Calculated properties

| Compound | Symmetry | Theory | Result |
|---|---|---|---|
| Si2OBr2 | C2/m | r2SCAN+D4 | cell volume V 268.9 Å³; number of formula units Z 2 |
| Ir2Te3 | Pbcn | DFT-PBEsol | cell volume V (20 atoms) 445.6 Å³; volume per atom 22.28 Å³ |
| SiGe3C4 | P-43m | MACE-MPA-0 (machine-learned potential) | cell volume V 95.49 Å³; number of formula units Z 1 |
| Li2H4O2BrI | Pmm2 | r2SCAN+D3(BJ)-ATM | cell volume V 139.0 Å³; number of formula units Z 1 |
| BaSrAl2 | Cmcm | PET-OMAD-S (machine-learned potential) | cell volume V 624.6 Å³; number of formula units Z 4; volume per atom 39.04 Å³ |
| Sn3GaTi2 | Pm | DFT-r2SCAN | cell volume V (6 atoms) 118.7 Å³ |
| Al2NbTi3 | P-3m1 | DFT-r2SCAN | cell volume V (6 atoms) 99.34 Å³; volume per atom 16.56 Å³ |
| SrAl2SiSn | P3m1 | N12 | cell volume V (5 atoms) 119.5 Å³ |
| NiHf4B | P-6 | DFT-r2SCAN | cell volume V 306.7 Å³; number of atoms in the cell 18 |
| BiCuMg | F-43m | HSE06+D3 | cell volume V (12 atoms) 242.3 Å³; volume per atom 20.19 Å³ |
| B2 AlRu | Pm-3m | TPSS | cell volume V (Z = 1) 26.76 Å³ |
| In4GaAs2Bi3 | R3m | DFT-PBEsol | cell volume V (hexagonal axes) 979.1 Å³; number of atoms in the cell 30 |
| Al2NiPt | Fm-3m | GAM | cell volume V 215.3 Å³; number of formula units Z 4 |
| ReMoS2Se2 | Cm | rev-vdW-DF2 | cell volume V 229.6 Å³; number of atoms in the cell 12; volume per atom 19.13 Å³ |
| zirconium silicon sulfide | P4/nmm | r2SCAN0 | cell volume V (Z = 2) 101.2 Å³; volume per atom 16.86 Å³ |
| Zn2Cd3O5 | I4/mmm | DFT-PBEsol | cell volume V 235.2 Å³; number of atoms in the cell 20; volume per atom 11.76 Å³ |
| L12 PdNi3 | - | DFT-r2SCAN | cell volume V (Z = 1) 46.96 Å³; volume per atom 11.74 Å³ |
| LiRhPdZn | F-43m | r2SCAN+rVV10 | cell volume V 206.8 Å³; number of atoms in the cell 16; volume per atom 12.92 Å³ |
| Hg4Zn3Se2Te5 | R3m | SOGGA | cell volume V (hexagonal axes) 1246 Å³; number of formula units Z 3 |
| SnMn3 | P6_3/mmc | rVV10 | cell volume V (8 atoms) 112.5 Å³; volume per atom 14.06 Å³ |
| titanium trialuminide | Pmmm | SG4 | cell volume V 63.85 Å³; number of atoms in the cell 4 |
| NiZn2Ba | R-3m | DFT-PBEsol | cell volume V (hexagonal axes, Z = 3) 260.6 Å³; volume per atom 21.72 Å³ |
| CrBa2O4 | I4/mmm | DFT-PBEsol | cell volume V (Z = 2) 199.2 Å³ |
| SrCa3S4 | Pm-3m | DFT-PBE | cell volume V 196.7 Å³; number of formula units Z 1 |
| Au2MgSe4 | I4_1/a | PBEsol0 | cell volume V 601.2 Å³; number of formula units Z 4 |
| Pt3C | R-3c | DFT-r2SCAN | cell volume V (hexagonal axes) 323.5 Å³; number of atoms in the cell 24; volume per atom 13.48 Å³ |
| MgCd2F6 | P-31m | DFT-r2SCAN | cell volume V (Z = 1) 118.1 Å³ |
| CoPdCaAs2 | P-4m2 | DFT-PBE | cell volume V (Z = 1) 90.91 Å³; volume per atom 18.18 Å³ |
| yttrium oxytelluride | I4/mmm | SevenNet-l3i5+D3(BJ) (machine-learned potential) | cell volume V (10 atoms) 189.2 Å³ |
| InMn3Cr2 | P4/mmm | optB86b-vdW | cell volume V (6 atoms) 73.94 Å³ |
| SrNbO3 | Pnma | SevenNet-0 (machine-learned potential) | cell volume V 271.5 Å³; number of formula units Z 4 |
| Mg2CdZnS4 | P-42m | PBEsol+U | cell volume V 177.8 Å³; number of formula units Z 1; volume per atom 22.22 Å³ |